Simulation summary

With DFT-r2SCAN, we obtain for rhombohedral KMg$_2$Zn$_2$P$_3$ (No. 166) a crystallographic density D$_x$ of 2.99 g/cm³ and an E$_{coh}$ per atom of 2.75 eV per atom.

Calculations on Ti3Ta2Sb (P4/mmm) with DFT-PBEsol yield an average volume per atom of 17.4 Å^3/atom.

With TPSS, we obtain for rhombohedral AlInN$_2$ (No. 166) an average volume per atom of 10.6 Å^3/atom.

Calculations on orthorhombic MnSeS (No. 31) with DFT-r2SCAN yield a crystallographic density D$_x$ of 4.47 g/cm³, a formation energy with respect to competing phases of 113 meV per atom, an E$_{coh}$ per atom of 3.54 eV per atom and a N(E$_F$) of 0.03 per eV per atom.

Calculations on orthorhombic BaTiO$_3$ (No. 38) (-2.4% biaxial strain in the (001) plane) with DFT-PBEsol (remark: doubtful) yield an ε$_s$ of 53.5. Experimentally, unstrained BaTiO3 (orthorhombic perovskite, Amm2) has a static permittivity of 800 (213 to 268 K, approximate, below 100 MHz).

With DFT-PBE, we obtain for tetragonal YNi$_2$B$_2$C (No. 139) (-3% biaxial strain in the (001) plane, other dimensions held) an average DOS within approximately ±0.2 eV of the Fermi level of 0.480 states/eV per atom, an E(ε) − E(0) of 28.29 meV per atom and a mean in-plane normal stress in the tension-positive convention of -14.73 GPa.

Calculations on CaZnSb2 (I4/mmm) with r2SCAN+rVV10, from the optical spectrum yield a Drude plasma frequency of 3.90 eV.

Calculations on rhombohedral AlO(OH) (No. 160) with r2SCAN+rVV10 yield a formation energy with respect to competing phases of 28 meV per atom.

With DFT-PBE, we obtain for SrSi2 (P6/mmm) a lowest zone-center optical phonon frequency (negative if imaginary) of -63.21 cm⁻¹.

Calculations on orthorhombic MnCoNi$_2$B$_2$ (No. 42) with DFT (LDA) (remark: doubtful: it includes the strain energy of another functional's geometry) yield a ΔE$_f$ of -0.30 eV per atom.

Calculations on diamond cubic Sn (+3% biaxial strain in the (001) plane, other dimensions held) with DFT-PBEsol yield an average DOS within approximately ±0.2 eV of the Fermi level of 0.104 states/eV per atom, an E(ε) − E(0) of 16.62 meV per atom and a mean in-plane normal stress in the tension-positive convention of 2.377 GPa.

Calculations on tetragonal TiWB$_2$O$_8$ (No. 119) with DFT-r2SCAN yield a calculated E$_g$ of 2.62 eV.

Calculations on LaSiP3 (P21/c) with DFT-r2SCAN yield an average volume per atom of 22.1 Å^3/atom.

With r2SCAN+rVV10, we obtain for GaOCl (Pca21) a lowest zone-centre optical mode frequency of 28 cm⁻¹, a highest zone-centre vibrational frequency including the LO shift of 735 cm⁻¹ and a lowest principal static relative permittivity of 4.21.

With PET-OMAD-S (machine-learned potential), we obtain for tetragonal TiSiC$_2$ (No. 115) (on the lattice of GeSiC2) a lowest zone-center optical phonon frequency (negative if imaginary) of 244.2 cm⁻¹.

Calculations on trigonal Cu$_3$MoCl$_6$ (No. 157) with r2SCAN+rVV10 yield a site magnetic moment (max.) of 1.99 μB and a magnetic polarization J of 0.16 T.